Zr$_3$TiCu$_2$Au$_6$ (space group I4mm) by r2SCAN meta-GGA (remark: another spin order may be lower) -> total spin moment per formula unit 1.61 μB